First-principles data

Task: estimate the PBE result for rock salt calcium sulfide.
Answer: unit-cell volume (8 atoms) 187.0 Å³

Q: What does r2SCAN+rVV10 give for LaInO (space group P4/nmm, tetragonal)?
A: The volume of the unit cell (Z = 2) is 141.1 Å³.

Q: What does r²SCAN give for BaAg<sub>2</sub>Sn<sub>3</sub> (space group P6/mmm, hexagonal)?
A: The cell volume is 162.3 Å³ and the number of formula units Z is 1.

Task: estimate the LDA result for CsRbLiCdF6 (space group F-43m).
Answer: volume of the conventional unit cell (40 atoms) 575.6 Å³

Task: estimate the TPSS result for LiZrPdGa (space group F-43m, cubic).
Answer: cell volume 249.7 Å³, number of formula units Z 4 and volume per atom 15.61 Å³

Q: What does r2SCAN+D3 give for kyawthuite (bismuth antimonate)?
A: The unit cell volume (Z = 4) is 310.1 Å³.

Q: What does PBEsol give for TiSn2O6 (space group P-31c)?
A: The unit cell volume is 204.9 Å³ and the number of atoms in the cell is 18.

Task: estimate the PET-OMAD-S (machine-learned potential) result for CsKGe2Br6 (space group Pm).
Answer: unit cell volume 344.2 Å³ and number of atoms in the cell 10

Task: estimate the PET-MAD-S 1.6 (machine-learned potential) result for diamond cubic silicon (space group Fd-3m, cubic).
Answer: unit cell volume (8 atoms) 161.4 Å³ and volume per atom 20.18 Å³

Task: estimate the MACE-MPA-0 (machine-learned potential) result for rock-salt TlBr (space group Fm-3m).
Answer: unit cell volume 310.4 Å³ and number of atoms in the cell 8

Task: estimate the MACE-MPA-0 (machine-learned potential) result for Nb5WC3 (space group P3m1).
Answer: unit-cell volume 124.0 Å³ and number of formula units Z 1

Task: estimate the r²SCAN result for CsRb3Sc4S8 (space group R3m).
Answer: unit-cell volume (hexagonal axes) 1193 Å³ and number of formula units Z 3